corundum-type Cr2O3, wavelength: 193; HSE06 hybrid DFT; refractive index n at 193 nm from the HSE06 band structure 2.72; double refraction at 193 nm calculated from HSE06 hybrid-functional bands 0.042
GaZn2AgS4(110) surface (I-42m), S-terminated, with 2 Zn beneath, from the bulk band edges; r2SCAN meta-GGA; E_vac − E_CBM 4.3 eV
C4H2N5O6Rb (Pc); r2SCAN+rVV10 and r2SCAN; single-crystal elastic constant C44 7.9 GPa; single-crystal elastic constant C55 10.3 GPa; single-crystal elastic constant C66 20.9 GPa; single-crystal elastic constant C15 4.3 GPa; single-crystal elastic constant C25 3.3 GPa; single-crystal elastic constant C35 8.8 GPa
BiNa2CsCl6 (R3); r2SCAN+rVV10; magnitude of C_Q(Bi) 56.9 MHz; frequency of the uppermost Bi NQR line 9.48 MHz
In3Zn4Sr2Ge (P-4m2); r2SCAN meta-GGA; ε_1 at 633 nm -4.2; Im(ε) at 633 nm 19
SnNbHfC (P63mc); r2SCAN meta-GGA; imaginary part of the interband dielectric function at 3 eV 14; imaginary part of the interband dielectric function at 5 eV 11
VOF3 (P41); r2SCAN meta-GGA; number of electrons in occupied 3d states per V atom 2.8; V 3d-band center vs. VBM (occupied states) -2.73 eV; number of electrons in occupied 2p states per O atom 4.3; O 2p-band center vs. VBM (occupied states) -1.17 eV; number of electrons in occupied 2p states per F atom 5.5; F 2p-band center vs. VBM (occupied states) -2.31 eV
KIn4Br5 (I4/m); r2SCAN+rVV10; electron effective mass 0.39 mₑ
VCuRb2S4 (Fddd); r2SCAN+rVV10; shortest V–S distance 2.17 Å; shortest Cu–S distance 2.28 Å; shortest Rb–S distance 3.34 Å
Pb2Pd3Sb(310) surface (Cmc21); r2SCAN+rVV10; E_vac − E_F 4.2 eV
In2Au2SeS3 (Cm); GGA-PBEsol (remark: without LO-TO splitting); highest optical phonon frequency at Γ 337 1/cm
Sc4Zr2Sn3N3 (C2/c); r2SCAN meta-GGA; mean net atomic charge of Sc from Bader analysis 1.57 e; mean net atomic charge of Zr from Bader analysis 1.53 e; mean net atomic charge of Sn from Bader analysis -1.09 e; mean net atomic charge of N from Bader analysis -2.02 e
Ni11Ge2Se4 (P4mm); r2SCAN+rVV10; number of electrons in occupied 4p states per Se atom 4.5; band center ε_4p − E_F of occupied Se states -4.73 eV
Ga2Zr6C (P21/c); r2SCAN meta-GGA; single-crystal elastic constant C46 1.3 GPa
Cd3SSeTe (P3m1); GGA-PBEsol; softest optical mode frequency at q = 0 (negative if unstable) 48.00 1/cm
AlAuTi(10-12) surface (P63/mmc); r2SCAN+rVV10; surface energy γ 1.8 J/m2